DFT results

crystal	symmetry	experiment	method	remark	result
trigonal K3AgCu2Br8	P-3m1	-	r2SCAN+rVV10	-	energy above the convex hull 61 meV atom⁻¹; atomisation energy per atom 2.89 eV/atom; total density of states (TDOS) at EF 0.35 per eV per atom; unrenormalised electronic heat capacity coefficient 11.5 mJ/(mol K²); crystallographic density Dx 3.88 g/cc
cubic La3MgC	Pm-3m	-	r2SCAN	-	energy above the convex hull 53 meV atom⁻¹; atomisation energy per atom 4.35 eV/atom; total density of states (TDOS) at EF 1.33 per eV per atom; unrenormalised electronic heat capacity coefficient 15.70 mJ/(mol K²); crystallographic density Dx 5.04 g/cc
orthorhombic Mg14ZrAl	Amm2	-	r2SCAN	-	energy above the convex hull 68 meV atom⁻¹; atomisation energy per atom 2.08 eV/atom; total density of states (TDOS) at EF 0.46 per eV per atom; unrenormalised electronic heat capacity coefficient 17.4 mJ/(mol K²); crystallographic density Dx 2.17 g/cc
tetragonal LaMoN3	P4mm	-	r2SCAN	-	energy above the convex hull 20 meV atom⁻¹; atomisation energy per atom 5.87 eV/atom; total density of states (TDOS) at EF 0.10 per eV per atom; unrenormalised electronic heat capacity coefficient 1.15 mJ/(mol K²); crystallographic density Dx 6.71 g/cc
rhombohedral Ru5Pt2Ni	R-3m	-	PBEsol+DMFT	-	Sommerfeld parameter γ 53.456 mJ/(mol K²)
Sc3FeRu2	P4/mmm	-	r2SCAN	-	energy above the convex hull 90 meV atom⁻¹; atomisation energy per atom 5.27 eV/atom; total density of states (TDOS) at EF 0.60 per eV per atom; unrenormalised electronic heat capacity coefficient 8.52 mJ/(mol K²); crystallographic density Dx 6.54 g/cc
orthorhombic SnSO4 (tin(II) sulfate)	Pnma	standard entropy = 33.12 cal/(mol K) (298 K)	r2SCAN+rVV10	-	S_vib(50 K) 19.2 J/(mol K); S_vib(100 K) 49.2 J/(mol K); S_vib(200 K) 96.6 J/(mol K); S_vib(298 K) 133.2 J/(mol K); S_vib(600 K) 214.8 J/(mol K); S_vib(1000 K) 284.4 J/(mol K)
orthorhombic Mg4BiSbN	Cmcm	-	r2SCAN	-	energy above the convex hull 90 meV atom⁻¹; atomisation energy per atom 2.88 eV/atom; total density of states (TDOS) at EF 0.39 per eV per atom; unrenormalised electronic heat capacity coefficient 6.44 mJ/(mol K²); crystallographic density Dx 5.29 g/cc; ΔHf (incl. SOC) -0.538 eV/atom
amorphous GeSiAsTe (atomic ratio Ge:Si:As:Te = 16:13:29:42)	-	-	r2SCAN+rVV10	a learned potential made the glass	S_vib at room temperature 4.91 k_B per atom; zero-point energy 27.9 meV atom⁻¹
rhombohedral Nb2Cr3Ga	R-3m	-	r2SCAN	-	energy above the convex hull 149 meV atom⁻¹; atomisation energy per atom 4.40 eV/atom; total density of states (TDOS) at EF 0.58 per eV per atom; unrenormalised electronic heat capacity coefficient 8.22 mJ/(mol K²); crystallographic density Dx 8.13 g/cc
amorphous W5TaB4	-	-	r2SCAN	a learned potential made the glass	total density of states (TDOS) at EF 0.39 per eV per atom; noninteracting Sommerfeld coefficient 1.12 ×10⁻⁴ k_B/K per atom
K2Na2ZnP2	R-3m	-	r2SCAN, harmonic, at constant volume	-	harmonic heat capacity CV at 298 K (r2SCAN) 165.2 J/(mol K)